Calculated properties

crystal	space group	theory	result
orthorhombic Nb₇SnS₁₆	No. 51	r2SCAN+rVV10	conventional cell volume 960.5 Å³; number of atoms in the cell 48; volume per atom 20.01 Å³
orthorhombic Pb₃O₅Te	No. 36	DFT-r2SCAN	cell volume V 706.7 Å³; number of formula units Z 4
orthorhombic PtLa₅Te₂	No. 55	r2SCAN+rVV10	unit cell volume (Z = 2) 499.2 Å³
tetragonal KO₄I	No. 88	PET-OMat-S (machine-learned potential)	unit-cell volume 445.7 Å³; number of formula units Z 4
orthorhombic AlAgCl₄	No. 31	r2SCAN+rVV10	unit cell volume 297.8 Å³; number of formula units Z 2
WSi2	C222	DFT-r2SCAN	unit cell volume 804.0 Å³; number of atoms in the cell 60
Sm3Ni2Hg2	Pnma	DFT-PBE	unit cell volume 641.2 Å³; number of formula units Z 4
alpha-Co₂Si	-	DFT-PBEsol	cell volume (12 atoms) 123.0 Å³; volume per atom 10.25 Å³